CrAlMnO$_{4}$ spinel (Imma, No. 74) was studied in HSE06, where its magnitude of the largest Mn magnetic moment within atomic spheres equals 4.03 Bohr magnetons and its magnitude of the largest Cr magnetic moment within atomic spheres equals 2.45 Bohr magnetons.
TlCuPO4 (C2/c) was studied in r²SCAN+U, where its Néel temperature equals 17 K, its mean-field ordering temperature equals 86 K, its Curie–Weiss temperature equals -81 K, its spin-wave bandwidth equals 46 meV and its spin-wave velocity along the fastest direction equals 23 km s⁻¹.
Within HSE06, intermetallic Ni$_{6}$Ga$_{4}$AlTl (I4/mmm, No. 139) is found to have a mean atomic volume of 13 Å^3/atom.
Within optB86b-vdW, CaNiO (calcium nickel oxide) (P4$_{2}$/mmc, No. 131) (in the unit cell of CaNiN) (remark: doubtful: the average over energy may be far from the value at the Fermi level itself, and can even change the other way) is found to have a DOS near E$_{F}$ (about ±0.2 eV) of 0.370 states/eV per atom.
TlCr5S8 (C2/m) was studied in r²SCAN, where its modulus of rigidity equals 38.7 GPa, its elastic modulus (E) equals 96.5 GPa, its transverse contraction ratio equals 0.25, its D$_{calc}$ equals 4.61 g cm⁻³, its bulk modulus (K) equals 61.3 GPa and its Ranganathan–Ostoja-Starzewski anisotropy index equals 0.46.
Within HSE06, Mg$_{6}$CrN$_{5}$ (magnesium chromium nitride) (P6$_{3}$/mcm, No. 193) is found to have a high-frequency relative permittivity of 5.30, a refraction index of 2.30, a linear birefringence of 0.000, a reflectivity below the band gap of 0.155 and an electronic dipole polarizability of 20.8 Å³ per formula unit.
A (110) slab of Sr$_{2}$MgWO$_{6}$ (strontium magnesium tungsten oxide) (Fm-3m, No. 225) (terminated by 2 O over Sr$_{2}$MgWO$_{2}$) was studied in r²SCAN, where its surface relaxation Δz of the outer O atoms (relative to the slab center, outward positive) equals -0.09 Å.
Sr$_{2}$LaBiO$_{6}$ (strontium lanthanum bismuth oxide) (P2$_{1}$/c, No. 14) was studied in r²SCAN, where its mean atomic volume equals 16 Å^3/atom.
Within r²SCAN+rVV10, P63/mmc TaS2(0001) on Pnma GeSe(100) is found to have a minimum interfacial distance of 3.20 Å and an interface dipole (ID) of 1.21 eV.
La$_{0.5}$Y$_{0.5}$Ga$_{0.5}$In$_{0.5}$O$_{3}$/YScO$_{3}$ (substrate: YScO$_{3}$(001)) was studied in a dielectric-dependent hybrid + spin-orbit coupling, where its valence band lineup (first layer measured from the second layer) equals -0.007 eV, its calculated E$_{g}$(first layer) equals 5.411 eV and its calculated E$_{g}$(second layer) equals 6.718 eV.
Within r²SCAN, TiV$_{2}$Se$_{4}$ (titanium vanadium selenide) (C2/m, No. 12) is found to have a single-crystal elastic constant C46 of 14.6 GPa.
Within r²SCAN, SrRhIrP$_{2}$ (strontium rhodium iridium phosphide) (I-4m2, No. 119) is found to have an EFG tensor eigenvalue V$_{zz}$ for Sr of -1.99 ×10²¹ V/m², a (V$_{xx}$ − V$_{yy}$)/V$_{zz}$ at the Sr site of 0.00, a magnitude of the Sr quadrupole coupling constant of 14.7 MHz, a highest Sr NQR frequency of 2.44 MHz, an EFG tensor eigenvalue V$_{zz}$ for P of -2.89 ×10²¹ V/m² and a (V$_{xx}$ − V$_{yy}$)/V$_{zz}$ at the P site of 0.11.